DFT results

Vanadium on the In site in CdIn4P4Se (space group R3m, No. 160) (lattice site 3a (0 0 0.8), growth environment most favourable for its incorporation) was studied in r2SCAN+rVV10 with HSE06 band edges, where its formation energy with Fermi level at valence band top (charge +2) equals 1.58 eV, its formation energy with Fermi level at valence band top (charge +1) equals 1.44 eV, its formation energy with Fermi level at valence band top (charge 0) equals 1.53 eV and its formation energy with Fermi level at valence band top (charge -1) equals 3.09 eV.

orthorhombic Ga2Se3 (space group Imm2, No. 44) was studied in r2SCAN+rVV10, where its field gradient Vzz (Ga) equals -5.13 ×10²¹ V/m², its field gradient's asymmetry (Ga) equals 0.01, its quadrupole coupling size (Ga) equals 21.2 MHz and its highest NQR line (Ga) equals 10.6 MHz.

Within r2SCAN+D3(BJ), Sn3GeS2Se6 (space group P3m1) (+1.2% uniaxial strain along [1-100]) is found to have a lowest optical phonon at the zone centre (negative if imaginary) of 15.68 cm⁻¹.

CuZnSi2O6 (space group C2/c) was studied in DFT-HSE06, where its sizes of the largest moments within atomic spheres (Cu) equals 0.78 μB.

Within DFT-r2SCAN, Zr7PS12 (space group R-3) is found to have a reflectance (450 nm) of 38 %, a reflectance (550 nm) of 37 %, a reflectance (633 nm) of 33 % and a reflectance (650 nm) of 33 %.

Within r2SCAN+rVV10, Ra6TeS5 (space group C2/m, No. 12) is found to have an energy above hull of 25 meV/atom, a cohesive energy of 4.54 eV/atom, a density of 6.07 g/cm³ and a formation energy with spin-orbit coupling of -2.214 eV/atom.

FeV2S4 (space group C2/m, No. 12) was studied in DFT-r2SCAN, where its magnetic moment equals 0.00 μB/atom.

V6CoRh5 (space group Immm, No. 71) was studied in DFT-r2SCAN, where its resistivity times mean free path along worst axis equals 10.6 ×10⁻¹⁶ Ω m² and its spin polarisation of current equals -5 %.

NaLa2NpO6 (space group P21/c, No. 14) was studied in r2SCAN+U, where its quadrupole coupling size (La) equals 93.4 MHz and its highest NQR line (La) equals 19.6 MHz.

Within DFT-r2SCAN, BiOF (space group R-3m) is found to have a hole mass (in the ab plane) of 1.9 m_e and a hole mass (along c) of 2.6 m_e.

Within r2SCAN+U, BiCrO4 (space group Fddd, No. 70) is found to have a states at the Fermi level of 0.10 per eV per atom.

amorphous Hf0.71Al0.19Zr0.1O1.248N0.438 was studied in r2SCAN+rVV10 (remark: a learned potential made the glass), where its density equals 8.44 g/cm³.

Within r2SCAN+U, Li5Ni6O9 (space group P1, No. 1) is found to have a magnetic moment of 0.15 μB/atom.

Within DFT-r2SCAN, the MgPb4S4Se (100) surface (space group C2/m, No. 12) (slab thickness = 11.8 Å) is found to have a surface ionization energy of 4.52 eV.

PdAuIn2 (space group P-3m1, No. 164) was studied in DFT-r2SCAN, where its shear modulus equals 12.9 GPa, its Young's modulus equals 37.1 GPa, its Poisson ratio equals 0.43, its density equals 10.4 g/cm³, its hydrostatic bulk modulus equals 92.8 GPa and its universal anisotropy index equals 36.

Within r2SCAN+rVV10, AuCrSnTe5 (space group P2/m, No. 10) is found to have a volume of 28.9 Å³/atom.

Within DFT-r2SCAN, In6IrO12 (space group R-3, No. 148) is found to have a volume of 12.2 Å³/atom.

Hf3SnN2 (space group P63/mmc, No. 194) was studied in DFT-r2SCAN, where its electrons per atom (filled shells, Hf 5d) equals 2.7, its band centre from the Fermi level (filled shells, Hf 5d) equals -3.67 eV, its electrons per atom (filled shells, Sn 5s) equals 1.3, its band centre from the Fermi level (filled shells, Sn 5s) equals -8.23 eV, its electrons per atom (filled shells, Sn 5p) equals 2.7 and its band centre from the Fermi level (filled shells, Sn 5p) equals -4.08 eV.

Within r2SCAN+rVV10 with HSE06 band edges, a vertical WSe2/MoSeS heterostructure of monolayers is found to have an electron barrier from the lower sheet into the upper of 0.799 eV.

Zr4Ga3Ge (space group Pmm2, No. 25) was studied in DFT-r2SCAN, where its magnetic moment equals 0.00 μB/atom.

Within HSE06+SOC, electron carriers in AcOCl (space group P4/nmm, No. 129) is found to have a highest power factor over relaxation time (300 K) of 3.1 ×10¹⁰ W/(m K² s), a highest power factor over relaxation time (600 K) of 8.5 ×10¹⁰ W/(m K² s) and a highest power factor over relaxation time (900 K) of 16 ×10¹⁰ W/(m K² s).

Within DFT-r2SCAN, Cu2ScO4 (space group C2/c, No. 15) (at T = 300 K) is found to have a lattice thermal conductivity (a) of 15 W/(m K), a lattice thermal conductivity (b) of 11 W/(m K) and a lattice thermal conductivity (c) of 15 W/(m K).

KAg2NpCl8 (space group P-1, No. 2) was studied in r2SCAN+rVV10, where its site moments (Ag) equals -0.18 μB and its site moments (Np) equals 2.83 μB.

the Ta4Rh5Sb5 (312) surface (space group I-4, No. 82) (terminated by Ta2RhSb3 (out of Ta4Rh3Sb4) over Rh (out of RhSb) and Rh and, on the other side, terminated by Sb (out of RhSb) over Ta2Rh3Sb (out of Ta4Rh4Sb4) and RhSb) was studied in DFT-r2SCAN, where its mean surface energy equals 1.84 J/m² and its mean tensile surface stress averaged over directions equals 0.9 N/m.

Experiment gives LaCoO3 (perovskite, R-3c) a band gap of 0.5 eV (low-spin state, t2g to eg gap). Within DFT-HSE06, LaCoO3 (space group C2/c) is found to have a calculated band gap of 3.64 eV.

Within DFT-r2SCAN, Zr substituting for In in Nb3In (space group Pm-3n) (1 in 8) is found to have a lattice constant a of 5.312 Å, a mean distance from the doped site to its 12 nearest neighbours of 2.981 Å and a change in volume per atom of 0.304 %.

ZrTlAl2 (space group P4/mmm) was studied in MACE-MPA-0 (machine-learned potential), where its shear modulus (Hill average) equals 42.20 GPa, its Young's modulus (Hill average) equals 109.2 GPa, its elastic constant C11 equals 123.5 GPa, its elastic constant C12 equals 67.16 GPa, its elastic constant C13 equals 66.92 GPa and its elastic constant C33 equals 145.7 GPa.

the Sn(110)/La2Hf2O7(110) interface, coincidence cell 2 was studied in r2SCAN+rVV10 (remark: this method failed a lab check: work of separation), where its work of separation equals 0.687 J/m².

CaIn2Ge (space group P4/mmm, No. 123) was studied in DFT-r2SCAN, where its shear modulus equals 23.3 GPa, its Young's modulus equals 60.5 GPa, its Poisson ratio equals 0.30, its density equals 5.96 g/cm³, its hydrostatic bulk modulus equals 49.6 GPa and its universal anisotropy index equals 0.07.

Within DFT-r2SCAN, NaCu2AsS4 (space group I-42m, No. 121) is found to have an energy above hull of 41 meV/atom, a cohesive energy of 3.42 eV/atom and a density of 3.66 g/cm³.

Ta4Co2N (space group Fd-3m) was studied in DFT-r2SCAN, where its quadrupole coupling size (N) equals 0.032 MHz and its highest NQR line (N) equals 0.024 MHz.

Within r2SCAN+rVV10, C5H5NOS (space group Pna21, No. 33) is found to have an electron density of states mass of 8.1 m_e, an effective density of conduction states at 300 K of 5.8e+20 per cm³, a distance to the next conduction band of 0.00 eV, a hole mass of 7.4 m_e, a hole density of states mass of 6.0 m_e and an effective density of valence states at 300 K of 3.7e+20 per cm³.